DFT results

Ca2Zn3InAl4 (P-4m2) by r2SCAN meta-GGA => EFG tensor eigenvalue Vzz for Ca 1.29 ×10²¹ V/m², electric field gradient asymmetry η at the calcium nucleus 0.21, abs(CQ) for Ca 1.27 MHz, highest nuclear quadrupole resonance frequency of calcium 0.272 MHz, EFG tensor eigenvalue Vzz for In -6.91 ×10²¹ V/m², electric field gradient asymmetry η at the indium nucleus 0.00
Pb2ZnHgTe4 (P2/m) by HSE06 hybrid DFT (remark: doubtful: it includes the strain energy of another functional's geometry) => formation energy per atom -0.28 eV/atom
ThCr2Si2-type BaRu₂As₂ by the RPA on formation and cohesion (on r2SCAN's orbitals) => RPA atomization energy per atom 4.85 eV/atom
thallium(I) arsenate (No. 173) by r2SCAN meta-GGA => phonon free energy at 50 K 46 meV atom⁻¹, phonon free energy at 100 K 40 meV atom⁻¹, phonon free energy at 200 K 16 meV atom⁻¹, phonon free energy at 298 K -17 meV atom⁻¹, phonon free energy at 600 K -157 meV atom⁻¹, phonon free energy at 1000 K -400 meV atom⁻¹
Cm₄Si₃S₁₂ (No. 161) by r2SCAN meta-GGA => energy above the convex hull 12 meV atom⁻¹, cohesive energy per atom 4.97 eV/atom, density 5.84 g/cm³, net magnetisation 0.00 μB per formula unit, formation enthalpy with spin-orbit coupling -1.553 eV/atom
Sc₂Ti₂Sn₂O (No. 139) by r2SCAN meta-GGA => ρλ figure of merit along the worst transport axis 40.1 ×10⁻¹⁶ Ω m²
ordered BaSe₀.₇₅Te₀.₂₅ (No. 47) by r2SCAN meta-GGA => density 4.917 g/cm³, average nearest-neighbor distance 3.338 Å, lattice parameter a 4.767 Å, b-axis lattice constant 6.771 Å, c 9.561 Å, ⟨dNN⟩ (Ba site, 6-fold coordination) 3.379 Å
Ta₆Ni₁₆Si₇ (No. 225) by r2SCAN meta-GGA => elastic constant C11 426 GPa, elastic constant C12 161 GPa, elastic constant C44 130 GPa
Sc3Rh2Si3 (Cmcm) by r2SCAN meta-GGA => V/N 16.7 Å³ per atom
Ca₂AlTaO₆ (No. 225) by DFT-LDA => V/N 10.9 Å³ per atom
BaB₂Te₂S₆ (No. 2) by r2SCAN+rVV10 => bulk modulus 20 GPa
CaGe₃ (No. 139) by r2SCAN meta-GGA => lattice parameter a 7.660 Å, c 11.31 Å, density 5.162 g/cm³, average nearest-neighbor distance 2.718 Å, minimum atomic pair distance r_min 2.554 Å
Fm-3m HoAs (100)/Cmcm BaCu₄S₃ (010) interface by r2SCAN+rVV10 => minimum interfacial distance 2.39 Å, interface dipole 1.66 eV
In₂GaAs₂Sb (No. 156), uniaxial [0001] strain of +1.6%, laterally clamped by HSE06 hybrid DFT => calculated energy band gap 0.00 eV
SrPdSnGe2 (I4mm), (101) surface, ending in Sr over Ge by r2SCAN meta-GGA => E_vac − EF 2.14 eV
CsAuTe2Se (C2/c) by r2SCAN meta-GGA => hole eff. mass (directional harmonic avg.) 0.472 m0, frequency of the highest optical mode at Γ in the computed cell 189.3 cm^-1, ΔH_mix relative to CsAuSe₃ (C2/c) and CsAuTe₃ (C2/c) 10.39 meV atom⁻¹